Simulation summary

Compound  Space group  Functional  Result
C14H13BrClN3O3  P-1  r2SCAN+rVV10  NN C–Cl separation 1.74 Å; NN C–Br separation 1.89 Å
triclinic MgCr2O2(PO4)2  P1  r2SCAN+U  NN P–O separation 1.52 Å; NN Cr–O separation 1.72 Å; NN Mg–O separation 1.96 Å
triclinic PuH2Cl8  P-1  r2SCAN+rVV10  NN H–Cl separation 1.29 Å; NN Pu–Cl separation 2.44 Å
CuCoO3  R-3  r2SCAN+U  NN Co–O separation 1.89 Å; NN Cu–O separation 1.94 Å